First-principles data

ScTaO4 (Cmmm) was studied in LDA, where its lowest Γ-point phonon frequency excluding acoustic modes (imaginary reported as negative) equals 67.83 cm⁻¹.
Within r2SCAN with spin–orbit coupling, electrons in the conduction band of triclinic KC$_3$O$_5$N$_4$H (P$\bar{1}$, #2) (remark: The electrons are so heavy that they may hop rather than move in bands, which the calculation assumes) is found to have a maximum power factor divided by relaxation time at 300 K of 3.8 ×10¹⁰ W/(m K² s), a maximum power factor divided by relaxation time at 600 K of 2.7 ×10¹⁰ W/(m K² s) and a maximum power factor divided by relaxation time at 900 K of 1.9 ×10¹⁰ W/(m K² s).
tetragonal Y$_5$Sb$_4$Te (I4/m, #87) was studied in r2SCAN+rVV10, where its orbital-resolved DOS at E$_F$ for Y 4d (eV⁻¹ per Y atom) equals 0.34, its orbital-resolved DOS at E$_F$ for Sb 5s (eV⁻¹ per Sb atom) equals 0.002, its orbital-resolved DOS at E$_F$ for Sb 5p (eV⁻¹ per Sb atom) equals 0.066, its orbital-resolved DOS at E$_F$ for Te 5s (eV⁻¹ per Te atom) equals 0.002 and its orbital-resolved DOS at E$_F$ for Te 5p (eV⁻¹ per Te atom) equals 0.043.
monoclinic ZnCuRh$_6$ (C2/m, #12) was studied in r2SCAN (remark: metallic, and in good metals electrons carry most of the heat), where its bulk modulus divided by modulus of rigidity equals 2.29, its longitudinal sound velocity equals 5.77 km s⁻¹, its transverse elastic wave velocity v$_t$ equals 3.03 km s⁻¹, its v$_m$ equals 3.39 km s⁻¹, its Debye characteristic temperature equals 425 K and its κ$_{min}$ equals 1.2 W/mK.
Within r2SCAN, La2NiAu (Pmc21) is found to have a bare Drude plasma energy of 3.07 eV, a lowest principal unscreened plasma frequency of 2.94 eV, a lowest plasmon frequency of 11.38 eV, a plasmonic FOM (−Re ε/Im ε) at 633 nm of 0.34, a solar-weighted absorptance of an optically thick sample of 40 % and a daylight transmission at 10 nm thickness of 28 %.
SrHfS3 (R-3) was studied in r2SCAN+rVV10, where its n-type DOS effective mass equals 4.1 m0, its effective density of states for electrons at T = 300 K equals 2.1e+20 cm^-3, its ΔE to next CB equals 0.31 eV, its valence-band hole effective mass equals 0.93 m0, its DOS effective mass m*$_{DOS}$ (holes) equals 1.3 m0 and its N$_v$ at 300 K equals 3.9e+19 cm^-3.
alpha-zirconium tungstate was studied in r2SCAN, where its most intense Raman peak equals 794 cm⁻¹, its percent of the area under the Raman spectrum due to the strongest band equals 20, its scattering efficiency per unit path length and solid angle of the strongest Raman peak equals 190 ×10⁻⁹ per cm per sr, its sum of the scattering efficiencies of all Raman lines equals 950 ×10⁻⁹ per cm per sr and its isotropic average of the electronic dielectric tensor equals 3.38.
zinc-blende BeTe (100)/tetragonal ZnP$_2$ (001) was studied in r2SCAN+rVV10, where its work per unit area to separate the interface into two free surfaces equals 0.610 J m-2, its shortest nearest-neighbor distance across the interface equals 2.08 Å and its interface dipole potential equals 1.11 eV.
NaInSnSe4 (I-4) was studied in r2SCAN+rVV10, where its E$_{hull}$ equals 51 meV/atom, its cohesive energy per atom equals 3.30 eV atom⁻¹, its crystallographic density D$_x$ equals 4.43 g/cc and its formation energy per atom including spin-orbit coupling equals -0.717 eV atom⁻¹.
Within r2SCAN+rVV10, triclinic C$_{15}$H$_{14}$N$_2$OS$_2$ (P$\bar{1}$, #2) is found to have a volume per atom of 10.2 Å^3/atom.
monoclinic PdLaRbO$_3$ (C2/m, #12) was studied in r2SCAN, where its energy separation ΔE to the next valence band equals 0.10 eV.
Within HSE06, tetragonal strontium metatantalate (P4/mmm, #123) is found to have a computed lowest direct bandgap of 4.24 eV, a computed energy gap including spin-orbit interaction of 3.59 eV and a computed min. direct gap (incl. SOC) of 4.12 eV. In the lab, SrTa2O6 (orthorhombic, Pnma) shows a band gap of 4.4 eV.